We ran r²SCAN + SOC on orthorhombic Y2S3 in Pnma (remark: The undoped crystal's own electrons and holes change the coefficient by 10 μV/K or more up to 10¹⁸ per cm³ at 900 K, and the second set's often at heavier doping and lower temperature too. Those values hang on the gap, and on giving electrons and holes the same relaxation time. r2SCAN usually makes a gap too narrow. HSE06 gives these bands a gap of 1.44 eV) and found that its undoped Seebeck coefficient α at 600 K (scattering rate ∝ DOS) is -683 μV K⁻¹ and its undoped Seebeck coefficient α at 900 K (scattering rate ∝ DOS) is -526 μV K⁻¹.
We ran HSE06 + SOC on orthorhombic K2SrCdSb2 in Pmc2_1 and found that its undoped Seebeck coefficient α at 600 K (scattering rate ∝ DOS) is -608 μV K⁻¹ and its undoped Seebeck coefficient α at 900 K (scattering rate ∝ DOS) is -414 μV K⁻¹.
We ran r²SCAN + SOC on Ba3CrN3 in P63/m (remark: The undoped crystal's own electrons and holes change the coefficient by 10 μV/K or more up to 10²⁰ per cm³ at 300 K, up to 10²¹ at 600 K and up to 10²¹ at 900 K, and the second set's often at heavier doping and lower temperature too. Those values, of which some even have their sign reversed, hang on the overlap, and on giving electrons and holes the same relaxation time. r2SCAN can close a real gap. HSE06 gives these bands no gap) and found that its undoped Seebeck coefficient α at 300 K (scattering rate ∝ DOS) is -19 μV K⁻¹, its undoped Seebeck coefficient α at 600 K (scattering rate ∝ DOS) is -38 μV K⁻¹ and its undoped Seebeck coefficient α at 900 K (scattering rate ∝ DOS) is -51 μV K⁻¹.
We ran r²SCAN + SOC on monoclinic Cu2TiTe3 in C2/m (remark: The undoped crystal's own electrons and holes change the coefficient by 10 μV/K or more up to 10²⁰ per cm³ at 300 K, up to 10²⁰ at 600 K and up to 10²⁰ at 900 K, and the second set's often at heavier doping and lower temperature too. Those values hang on the overlap, and on giving electrons and holes the same relaxation time. r2SCAN can close a real gap) and found that its undoped Seebeck coefficient α at 300 K (scattering rate ∝ DOS) is 71 μV K⁻¹, its undoped Seebeck coefficient α at 600 K (scattering rate ∝ DOS) is 43 μV K⁻¹ and its undoped Seebeck coefficient α at 900 K (scattering rate ∝ DOS) is 36 μV K⁻¹.
When monoclinic AgTiVO5 in C2/c is calculated with r²SCAN + SOC (remark: The undoped crystal's own electrons and holes change the coefficient by 10 μV/K or more up to 10¹⁸ per cm³ at 900 K, and the second set's often at heavier doping and lower temperature too. Those values hang on the gap, and on giving electrons and holes the same relaxation time. r2SCAN usually makes a gap too narrow. HSE06 gives these bands a gap of 2.74 eV; The holes are so heavy that they may hop rather than move in bands, which the calculation assumes), the undoped Seebeck coefficient α at 900 K (scattering rate ∝ DOS) is -859 μV K⁻¹.
We ran r²SCAN + SOC on trigonal BaSn2 in P-3m1 (remark: The undoped crystal's own electrons and holes change the coefficient by 10 μV/K or more up to 10¹⁹ per cm³ at 300 K, up to 10²⁰ at 600 K and up to 10²⁰ at 900 K, and the second set's often at heavier doping and lower temperature too. Those values, of which some even have their sign reversed, hang on the overlap, and on giving electrons and holes the same relaxation time. r2SCAN can close a real gap. HSE06 gives these bands no gap) and found that its undoped Seebeck coefficient α at 300 K (scattering rate ∝ DOS) is 75 μV K⁻¹, its undoped Seebeck coefficient α at 600 K (scattering rate ∝ DOS) is 68 μV K⁻¹ and its undoped Seebeck coefficient α at 900 K (scattering rate ∝ DOS) is 58 μV K⁻¹.
When orthorhombic YNbPd2Sn2 in Pmn2_1 is calculated with r²SCAN + SOC (remark: The undoped crystal's own electrons and holes change the coefficient by 10 μV/K or more up to 10¹⁹ per cm³ at 600 K and up to 10²⁰ at 900 K, and the second set's often at heavier doping and lower temperature too. Those values, of which some even have their sign reversed, hang on the gap, and on giving electrons and holes the same relaxation time. HSE06 gives these bands a gap of 0.54 eV), the undoped Seebeck coefficient α at 300 K (scattering rate ∝ DOS) is -162 μV K⁻¹, the undoped Seebeck coefficient α at 600 K (scattering rate ∝ DOS) is -147 μV K⁻¹ and the undoped Seebeck coefficient α at 900 K (scattering rate ∝ DOS) is -123 μV K⁻¹.
We ran HSE06 + SOC on tetragonal BaCu2Se2 in I4/mmm and found that its undoped Seebeck coefficient α at 600 K (scattering rate ∝ DOS) is -385 μV K⁻¹ and its undoped Seebeck coefficient α at 900 K (scattering rate ∝ DOS) is -457 μV K⁻¹.
When orthorhombic LaTiO2N in I2_12_12_1 is calculated with r²SCAN + SOC, the undoped Seebeck coefficient α at 900 K (scattering rate ∝ DOS) is -23 μV K⁻¹.
We ran r²SCAN + SOC on tetragonal YIr4B4 in P4_2/n (remark: The undoped crystal's own electrons and holes change the coefficient by 10 μV/K or more up to 10²¹ per cm³ at 300 K, up to 10²¹ at 600 K and up to 10²¹ at 900 K, and the second set's often at heavier doping and lower temperature too. Those values hang on the overlap, and on giving electrons and holes the same relaxation time. r2SCAN can close a real gap. HSE06 gives these bands no gap) and found that its undoped Seebeck coefficient α at 300 K (scattering rate ∝ DOS) is 1 μV K⁻¹, its undoped Seebeck coefficient α at 600 K (scattering rate ∝ DOS) is 1 μV K⁻¹ and its undoped Seebeck coefficient α at 900 K (scattering rate ∝ DOS) is -2 μV K⁻¹.
We ran r²SCAN + SOC on Ge2SeS in Pmc21 (remark: The undoped crystal's own electrons and holes change the coefficient by 10 μV/K or more up to 10¹⁸ per cm³ at 900 K, and the second set's often at heavier doping and lower temperature too. Those values hang on the gap, and on giving electrons and holes the same relaxation time. r2SCAN usually makes a gap too narrow. HSE06 gives these bands a gap of 1.51 eV) and found that its undoped Seebeck coefficient α at 600 K (scattering rate ∝ DOS) is -725 μV K⁻¹ and its undoped Seebeck coefficient α at 900 K (scattering rate ∝ DOS) is -460 μV K⁻¹.
When hexagonal W2SeS3 in P-6m2 is calculated with HSE06 + SOC, the undoped Seebeck coefficient α at 600 K (scattering rate ∝ DOS) is 504 μV K⁻¹ and the undoped Seebeck coefficient α at 900 K (scattering rate ∝ DOS) is 366 μV K⁻¹.
We ran HSE06 + SOC on orthorhombic BaP4Te2 in Pnma and found that its undoped Seebeck coefficient α at 900 K (scattering rate ∝ DOS) is -733 μV K⁻¹.
When InAl3Sb4 in P-43m is calculated with HSE06 + SOC, the undoped Seebeck coefficient α at 600 K (scattering rate ∝ DOS) is -454 μV K⁻¹ and the undoped Seebeck coefficient α at 900 K (scattering rate ∝ DOS) is -188 μV K⁻¹.
When AgCuZrTe3 in C2/m is calculated with HSE06 + SOC, the undoped Seebeck coefficient α at 300 K (scattering rate ∝ DOS) is 825 μV K⁻¹, the undoped Seebeck coefficient α at 600 K (scattering rate ∝ DOS) is 384 μV K⁻¹ and the undoped Seebeck coefficient α at 900 K (scattering rate ∝ DOS) is 234 μV K⁻¹.
We ran HSE06 + SOC on rhombohedral BiSbTe2S in R3m and found that its undoped Seebeck coefficient α at 300 K (scattering rate ∝ DOS) is -42 μV K⁻¹.